Calculated properties

Crystal	Symmetry	Method	Remark	Result
defect chalcopyrite CdAl2Te4	I-4	DFT (r2SCAN)	-	total magnetic moment 0.00 μB/formula unit
MnBeO2	Pna2_1, #33	hybrid DFT (HSE06)	-	net magnetic moment per formula unit 0.00 μB
HfLiSe2	P-3m1, #164	DFT (r2SCAN)	-	magnetic moment per formula unit 0.00 μB
GaHf3C	Cmcm, #63	DFT (r2SCAN)	-	total magnetic moment 0.00 μB/formula unit
ZrK2O3	Cmc2_1, #36	HSE06+D3	-	total spin moment 0.00 μB per formula unit
FeCuSr2O3Se	P4/nmm, #129	SOGGA	other calculations of this phase find no net moment	net moment 4.33 μB/formula unit
Al8Rh2Cr	Immm, #71	DFT (r2SCAN)	-	total magnetic moment 0.00 μB/formula unit
PaCs2F7	C2/c, #15	DFT (r2SCAN)	-	total spin moment 0.00 μB per formula unit
GdCu2Ge2	I4/mmm	HSE03	other calculations of this phase find no net moment	net moment 7.06 μB per formula unit
FePd2Co	Cm, #8	revPBE	-	net moment 5.55 μB/formula unit
Co5USi3	P4/mmm, #123	DFT (r2SCAN)	another spin order may be lower	net moment per formula unit 7.36 μB
V2CrB5	Cmcm	DFT (r2SCAN)	-	total spin moment 0.00 μB per formula unit
Ti2VHfO8	Cmmm, #65	r2SCAN+rVV10	another spin order may be lower	total magnetic moment 1.00 μB per formula unit
CoRuAu2	I-4m2	DFT-LDA	another spin order may be lower	magnetic moment 2.72 μB/formula unit
BeFe3Zr2	P6_3/mmc, #194	DFT (r2SCAN)	-	net magnetic moment per formula unit 0.00 μB
Sr2Fe2GeO7	P21	DFT (r2SCAN)	-	magnetic moment 0.00 μB per formula unit
Ba2IrZnO6	Fm-3m	AM05+U	not the ground state	net moment 2.38 μB/formula unit
CoMgNa2F6	P4/mmm, #123	DFT (r2SCAN)	-	total magnetic moment 0.00 μB/formula unit
CoLaSrO4	Cmcm, #63	PW91	other calculations of this phase find no net moment	magnetic moment per formula unit 1.70 μB
InTl3Te4	I-42m, #121	DFT (r2SCAN)	-	total magnetic moment 0.00 μB/formula unit
Cu5SbAsO10	P1	DFT (r2SCAN)	doubtful; another spin order may be lower	net moment per formula unit 5.00 μB
CdIn4As4Se	R3m	DFT (r2SCAN)	-	total spin moment 0.00 μB/formula unit
V4Pd2O9F2	C2/m, #12	DFT (r2SCAN)	another spin order may be lower	magnetic moment 2.81 μB/formula unit
Ni2HfB2	I4/mmm, #139	DFT (r2SCAN)	-	magnetic moment 0.00 μB/formula unit
RuThI	P-3m1, #164	DFT (r2SCAN)	the magnetic order is undecided	net magnetic moment per formula unit 0.13 μB
ScMnCu4	F-43m	DFT-LDA	-	net moment 4.1 μB per formula unit
NiCo2Ag	Pmm2, #25	vdW-DF-C09	another spin order may be lower	net magnetic moment per formula unit 3.86 μB
MoFeB	Pnma	DFT (r2SCAN)	-	total spin moment per formula unit 0.00 μB
Al2TlAsO6	P312, #149	r2SCAN+rVV10	-	net moment 0.00 μB/formula unit
ilmenite TiFeO3	R-3	LAK	-	total spin moment 4.0 μB per formula unit
AlAuFe2	P4mm, #99	DFT (r2SCAN)	-	total magnetic moment 5.2 μB per formula unit
YTiP2O8	C2, #5	r2SCAN+U	-	magnetic moment per formula unit 1.00 μB